Calculated properties

Calculations on MgSe₂O₇ (P1̄) with DFT-r2SCAN yield an elastic constant C24 of -0.4 GPa, an elastic constant C25 of 2.8 GPa, an elastic constant C26 of -12.2 GPa, an elastic constant C34 of -2.4 GPa, an elastic constant C35 of -4.9 GPa and an elastic constant C36 of -10.8 GPa. With r2SCAN+rVV10, we obtain for C₂H₂₀CuLi₂N₆O₂₂P₆ (P1̄) an elastic constant C44 of 19.0 GPa, an elastic constant C55 of 9.0 GPa, an elastic constant C66 of 14.8 GPa, an elastic constant C14 of 8.7 GPa, an elastic constant C15 of 0.4 GPa and an elastic constant C16 of 3.6 GPa. Calculations on Ba(PF6)2 (P1) with r2SCAN+rVV10 yield an elastic constant C24 of -1.6 GPa, an elastic constant C25 of 3.9 GPa, an elastic constant C26 of -0.1 GPa, an elastic constant C34 of 0.8 GPa, an elastic constant C35 of -1.4 GPa and an elastic constant C36 of -0.9 GPa. Calculations on Mg2ScNb3N6 (C2/m) with DFT-r2SCAN yield an elastic constant C46 of 33.5 GPa. With DFT-r2SCAN, we obtain for SrAu₃Al₃ intermetallic (Pmmn) an elastic constant C44 of 21.7 GPa, an elastic constant C55 of 29.8 GPa and an elastic constant C66 of 60.0 GPa. With DFT-r2SCAN, we obtain for SrMgSnP₂O₈ (P1̄) an elastic constant C24 of -1.9 GPa, an elastic constant C25 of -4.2 GPa, an elastic constant C26 of -5.6 GPa, an elastic constant C34 of 4.5 GPa, an elastic constant C35 of -16.0 GPa and an elastic constant C36 of -11.7 GPa. Calculations on LT-Li₆PS₅I with DFT-r2SCAN yield an elastic constant C11 of 49.8 GPa, an elastic constant C12 of 19.9 GPa, an elastic constant C13 of 19.0 GPa, an elastic constant C22 of 49.9 GPa, an elastic constant C23 of 16.8 GPa and an elastic constant C33 of 48.3 GPa. Calculations on CeC₂O₆ (I4̄2d) with DFT-r2SCAN yield an elastic constant C11 of 170 GPa, an elastic constant C12 of 108 GPa, an elastic constant C13 of 94.2 GPa, an elastic constant C33 of 98.2 GPa, an elastic constant C44 of 61.5 GPa and an elastic constant C66 of 39.4 GPa. Calculations on Sc₈RuAg₂ intermetallic (C2/m) with DFT-r2SCAN yield an elastic constant C46 of 2.9 GPa. Calculations on Co₂MnAl intermetallic (P4/mmm) with DFT-r2SCAN yield an elastic constant C11 of 384 GPa, an elastic constant C12 of 52.4 GPa, an elastic constant C13 of 146 GPa, an elastic constant C33 of 311 GPa, an elastic constant C44 of 170 GPa and an elastic constant C66 of 69.2 GPa. With r2SCAN+rVV10, we obtain for TlAsO₃ (R3̄) an elastic constant C11 of 190 GPa, an elastic constant C12 of 71.9 GPa, an elastic constant C13 of 13.2 GPa, an elastic constant C33 of 19.8 GPa, an elastic constant C44 of 21.9 GPa and an elastic constant C14 of 4.5 GPa. With DFT-r2SCAN, we obtain for calcium ruthenium silicide (CaRuSi₂) (P2₁/m) an elastic constant C44 of 65.7 GPa, an elastic constant C55 of 44.3 GPa, an elastic constant C66 of 65.7 GPa, an elastic constant C15 of -5.2 GPa, an elastic constant C25 of 12.9 GPa and an elastic constant C35 of -9.4 GPa. Calculations on CaCuZn₃ intermetallic (Cmcm) with DFT-r2SCAN yield an elastic constant C11 of 82.1 GPa, an elastic constant C12 of 66.4 GPa, an elastic constant C13 of 42.8 GPa, an elastic constant C22 of 88.9 GPa, an elastic constant C23 of 65.5 GPa and an elastic constant C33 of 88.4 GPa. With DFT-r2SCAN, we obtain for GeO (P212121) an elastic constant C44 of 30.8 GPa, an elastic constant C55 of 8.2 GPa and an elastic constant C66 of 24.6 GPa. With DFT-r2SCAN, we obtain for CaMg₁₁Ag intermetallic (C2/m) an elastic constant C46 of 0.5 GPa. With DFT-r2SCAN, we obtain for SrSiP₂ (I4̄2d) an elastic constant C11 of 144 GPa, an elastic constant C12 of 53.9 GPa, an elastic constant C13 of 38.0 GPa, an elastic constant C33 of 58.6 GPa, an elastic constant C44 of 29.9 GPa and an elastic constant C66 of 22.9 GPa.